Computed values

DFT-r2SCAN run on Sc3CoPd (Fmmm) finished: quadrupole coupling size (Pd) = 150 MHz, highest NQR line (Pd) = 43.8 MHz
DFT-r2SCAN run on Y2Rh3Ir2B4 (Fmmm) finished: mean interband ε2 from 800 to 2500 nm = 27
r²SCAN+DMFT at 600 K with a fixed double counting, paramagnetic, from the conductivity under 0.5 eV run on Zr6Co16Zn7 (Fm-3m) finished: plasma energy of the conductivity under 0.5 eV by DMFT = 3.72 eV
DFT-r2SCAN run on Y8Ag2Ga (C2/m) finished: plasma frequency = 1.52 eV, rms Fermi velocity = 2.06 ×10⁵ m/s, resistivity times mean free path = 46.8 ×10⁻¹⁶ Ω m², lowest plasma frequency = 1.43 eV, highest plasma frequency = 1.64 eV, resistivity times mean free path along best axis = 42.6 ×10⁻¹⁶ Ω m²
r²SCAN+rVV10 and r²SCAN run on Ca3Mg2Cu2Sb4 (P-3m1) finished: strongest infrared line = 163 cm-1, strongest infrared line's intensity = 926 km/mol, total infrared intensity = 2900 km/mol, highest polar longitudinal frequency = 266 cm-1
MACE-MPA-0 (machine-learned potential) run on Nb2Os3Sn2 (R3m) finished: formation energy = -0.01 eV/atom
DFT-HSE06 run on V3OF11 (Pc) finished: computed band gap = 3.67 eV
r²SCAN with HSE06's shift run on amorphous Al0.4Hf0.38Si0.22O1.24N0.37 (remark: a learned potential made the glass) finished: computed Tauc gap = 4.34 eV, refractive index at 633 nm = 1.964
DFT-r2SCAN run on Ca2Ag2InV3O12 (Cc) finished: formation energy = -2.37 eV/atom
DFT-r2SCAN run on La2Pd8Sb (Amm2) finished: colour CIELAB (L*) = 80, colour CIELAB (a*) = 0.00, colour CIELAB (b*) = 3, colour CIELAB (C*) = 3
PET-OMat-S (machine-learned potential) run on NpN2 (Fm-3m) finished: bulk modulus = 228 GPa
r²SCAN+U run on NiSO4 (nickelous sulfate) (Cmcm), (112) face, outermost layer O, subsurface O and O finished: outer atoms move out from slab middle (O) = 0.79 Å
r²SCAN+U+rVV10 run on Hg3MnO2F6 (P-3m1) finished: distance to the next valence band of its spin = 0.00 eV
r²SCAN with HSE06 band edges run on 4H-carborundum, Ru_{C} defect, Wyckoff position 2a at (0, 0, 0.19), chemical potentials most favourable to the defect finished: formation energy with Fermi level in mid gap = 6.08 eV
MS-PBEl run on RbLiCdO2 (P3m1) (remark: doubtful: the cell isn't fully relaxed) finished: hole mass (harmonic mean over directions) = 1.022 m_e
DFT-r2SCAN run on V12MnAl3 (Pmmm) finished: magnetic moment = 0.23 μB/atom
r²SCAN+rVV10 run on Sn(100)/YAlO3(001) (orthorhombic perovskite structure) interface finished: spacing = 2.21 Å
DFT-r2SCAN run on Sc12Mg3Zr (P4/mmm) finished: largest spin moment within a sphere = 0.54 μB
r²SCAN+rVV10 run on La3PS6 (Cmc2_1) finished: bulk over shear modulus = 2.71, longitudinal sound speed = 4.24 km/s, transverse sound speed = 2.11 km/s, mean sound speed = 2.37 km/s, Debye temperature = 235 K, minimum lattice thermal conductivity = 0.52 W/(m K)
DFT-r2SCAN run on Rb2NaBiF6 (Fm-3m) finished: electron density of states mass = 6.8 m_e, effective density of conduction states at 300 K = 4.5e+20 per cm³, distance to the next conduction band = 0.28 eV, hole mass = 6.5 m_e, hole density of states mass = 17 m_e, effective density of valence states at 300 K = 1.8e+21 per cm³
r²SCAN with spin–orbit coupling run on C13H12N4O (P-1) finished: valence spin splitting = 0.00 meV, valence spin splitting coefficient α = 0.00 eV Å, conduction spin splitting = 0.00 meV, conduction spin splitting coefficient α = 0.00 eV Å
DFT-r2SCAN run on MgPt (P4/mmm) finished: bulk modulus = 138 GPa
DFT-r2SCAN run on In5P4As (Imm2) finished: longitudinal speed of sound in a polycrystal = 4.760 km/s, transverse speed of sound in a polycrystal = 2.618 km/s, elastic Debye temperature = 292.2 K
DFT-r2SCAN run on TcP3 (Pnma) finished: density-of-states mass of the electrons = 2.83 mₑ, density-of-states mass of the holes = 1.40 mₑ, electrons' least distance to the next band, among the states near their edge = 0.04 eV, electron mass in the lightest direction = 0.92 mₑ, electron mass in the heaviest direction = 1.23 mₑ, distance from the electrons' edge to the other spin's = 0.00 eV